DFT results

When AlHfSc in P6$_3$/mmc, #194 is calculated with DFT (r2SCAN), the states at Fermi level with spin-orbit coupling is 0.90 per eV per atom and the cohesive energy with spin-orbit coupling is 4.84 eV/atom.

When Sc3P2Te in P63/mmc is calculated with DFT (r2SCAN), the states at Fermi level with spin-orbit coupling is 0.27 per eV per atom.

When Ga$_2$PtIrSr in P4/nmm, #129 is calculated with DFT (r2SCAN), the states at Fermi level with spin-orbit coupling is 0.51 per eV per atom.

We ran DFT (r2SCAN) on AlGaIr$_2$ in P4/mmm, #123 and found that its states at Fermi level with spin-orbit coupling is 0.24 per eV per atom.

We ran r2SCAN+rVV10 on RbCuHfTeS2 in Cmcm and found that its states at Fermi level with spin-orbit coupling is 0.03 per eV per atom.

We ran r2SCAN+rVV10 on BaPtAgBi2 in P4/nmm and found that its states at Fermi level with spin-orbit coupling is 0.25 per eV per atom.

When TaLa$_5$N$_6$ in C2/m, #12 is calculated with DFT (r2SCAN), the states at Fermi level with spin-orbit coupling is 0.25 per eV per atom and the cohesive energy with spin-orbit coupling is 6.11 eV/atom.

We ran DFT (r2SCAN) on RhOsLaB$_2$ in F222, #22 and found that its states at Fermi level with spin-orbit coupling is 0.25 per eV per atom and its cohesive energy with spin-orbit coupling is 6.54 eV/atom.

We ran r2SCAN+rVV10 on La5Te5S in C2/m and found that its states at Fermi level with spin-orbit coupling is 0.46 per eV per atom.

When ZnAu$_6$Pd in I4/mmm, #139 is calculated with DFT (r2SCAN), the states at Fermi level with spin-orbit coupling is 0.33 per eV per atom.

We ran DFT (r2SCAN) on Sn$_8$CoCa$_4$ in Pmm2, #25 and found that its states at Fermi level with spin-orbit coupling is 0.50 per eV per atom.

We ran DFT (r2SCAN) on AuAgYLa in F$\bar{4}$3m, #216 and found that its states at Fermi level with spin-orbit coupling is 0.58 per eV per atom.

When Ba2Pt3InSn4 in P-4m2 is calculated with DFT (r2SCAN), the states at Fermi level with spin-orbit coupling is 0.41 per eV per atom.

When GaPdHf$_4$ in I422, #97 is calculated with DFT (r2SCAN), the states at Fermi level with spin-orbit coupling is 0.85 per eV per atom.

When GaRe$_4$Ti$_5$ in P4/mmm, #123 is calculated with DFT (r2SCAN), the states at Fermi level with spin-orbit coupling is 0.58 per eV per atom.

When Mn$_3$Sr$_2$Sb$_2$O$_2$ in I4/mmm, #139 is calculated with DFT (r2SCAN), the states at Fermi level with spin-orbit coupling is 0.23 per eV per atom.